TaZrSrBaO6 (I-4m2) / r2SCAN+D3(BJ)-ATM / volume 13.9 Å^3/atom